First-principles data

- Ca4Bi2O (space group I4/mmm), O on Bi's site, in the growth that favours it most: r²SCAN+rVV10 with HSE06 band edges formation energy with Fermi level in mid gap 2.05 eV
- tetragonal ordered Mg0.2Cd0.8S (space group I-4), substitutional Li on the Cd site, growth conditions giving the lowest defect formation energy: r²SCAN+rVV10 with HSE06 band edges formation energy with Fermi level in mid gap 0.45 eV